Computed values

Crystal	Space group	Method	Bulk modulus [GPa]
Ti<sub>2</sub>Al<sub>5</sub>Si	P-4m2, #115	r2SCAN	121